| Crystal | Space group | System | Method | Remark | Result |
|---|---|---|---|---|---|
| ZrHfO₄ | No. 7 | complex of Ti incorporated on the Hf sublattice and Y incorporated on the Hf sublattice (Ti_Hf–Y_Hf), alloy in an ordered configuration | HSE06 | the host may rearrange around Ti_Hf–Y_Hf(+1); the host may rearrange around Ti_Hf(+2); the host may rearrange around Y_Hf(+1) | binding energy of the complex for Fermi level at the host's own trapped hole's level (energy cost of separating the pair) 0.12 eV |
| beta-Ga2O3 | C2/m | Al on Ga's site next to a vacancy of O | PBE0 | Al_Ga–v_O(+2) has rearranged away from the named sites | binding energy of the complex for Al_Ga[0] + V_O[2+] → (Al_Ga–V_O)[2+] (energy cost of separating the pair) 0.04 eV |
| m-HfO₂ | - | complex of N incorporated on the O sublattice and Ti incorporated on the Hf sublattice (N_O–Ti_Hf) | PBE0 | the host may rearrange around N_O–Ti_Hf(+5); N_O(+5) may not be converged | binding energy of the complex for N_O[5+] + Ti_Hf[0] → (N_O–Ti_Hf)[5+] (energy cost of separating the pair) 1.03 eV |
| alpha-quartz SiO2 | P3221 | C on O's site next to interstitial Cu | HSE06 | the host may rearrange around C_O–Cu_i(-3); C_O–Cu_i(-3) may not be converged; the host may rearrange around Cu_i(-1) | binding energy of the complex for n-type limit, EF = Ec (energy cost of separating the pair) 0.15 eV |
| Si | - | complex of Pt on a lattice site and Sn on a lattice site (Pt_Si–Sn_Si) | HSE06 | - | binding energy of the complex for p-type limit, EF = Ev (energy cost of separating the pair) 0.24 eV; binding energy of the complex for EF = Ev + Eg/2 (energy cost of separating the pair) 0.25 eV; binding energy of the complex for n-type limit, EF = Ec (energy cost of separating the pair) 0.11 eV; binding energy of the complex for neutral defects (energy cost of separating the pair) 0.25 eV |
| 4H-SiC | - | complex of S incorporated on the C sublattice and S incorporated on the C sublattice (S_C–S_C) | HSE06 | - | binding energy of the complex for n-type limit, EF = Ec (energy cost of separating the pair) 0.09 eV; binding energy of the complex for neutral defects (energy cost of separating the pair) 0.09 eV |
| bromellite (BeO) | - | complex of F incorporated on the O sublattice and a H interstitial (F_O–Hᵢ) | HSE06 | - | binding energy of the complex for F_O[+] + Hᵢ[+] → (F_O–Hᵢ)[2+] (energy cost of separating the pair) -0.71 eV; binding energy of the complex for F_O[+] + Hᵢ[-] → (F_O–Hᵢ)[0] (energy cost of separating the pair) 1.60 eV; binding energy of the complex for F_O[-] + Hᵢ[-] → (F_O–Hᵢ)[2-] (energy cost of separating the pair) 0.15 eV |
| m-ZrO₂ | - | complex of Al incorporated on the Zr sublattice and Al incorporated on the Zr sublattice (Al_Zr–Al_Zr) | PBE0 | - | binding energy of the complex for Al_Zr[0] + Al_Zr[0] → (Al_Zr–Al_Zr)[0] (energy cost of separating the pair) 1.88 eV; binding energy of the complex for Al_Zr[-] + Al_Zr[-] → (Al_Zr–Al_Zr)[2-] (energy cost of separating the pair) 0.07 eV |
| AlN | - | complex of Be incorporated on the Al sublattice and Si incorporated on the Al sublattice (Be_Al–Si_Al) | r2SCAN | - | binding energy of the complex for Be_Al[0] + Si_Al[+] → (Be_Al–Si_Al)[+] (energy cost of separating the pair) 0.08 eV; binding energy of the complex for Be_Al[-] + Si_Al[+] → (Be_Al–Si_Al)[0] (energy cost of separating the pair) 0.63 eV |
| bixbyite In2O3 | Ia-3 | C on O's site next to Ga on In's site | HSE06 | the host may rearrange around C_O(+4) | binding energy of the complex for C_O[4+] + Ga_In[0] → (C_O–Ga_In)[4+] (energy cost of separating the pair) 1.09 eV; binding energy of the complex for C_O[4+] + Ga_In[0] + e⁻ → (C_O–Ga_In)[3+] (energy cost of separating the pair) 1.54 eV |
| 2H-MoS₂ | No. 194 | complex of Cl incorporated on the S sublattice and a vacancy on the S sublattice (Cl_S–V_S) | HSE06 | - | binding energy of the complex for Cl_S[+] + V_S[-] → (Cl_S–V_S)[0] (energy cost of separating the pair) 0.56 eV; binding energy of the complex for Cl_S[0] + V_S[-] → (Cl_S–V_S)[-] (energy cost of separating the pair) 0.56 eV |
| hafnon (HfSiO₄) | - | complex of F incorporated on the O sublattice and P incorporated on the Si sublattice (F_O–P_Si) | r2SCAN | the host may rearrange around F_O(-1) | binding energy of the complex for F_O[-] + P_Si[+] → (F_O–P_Si)[0] (energy cost of separating the pair) 2.11 eV |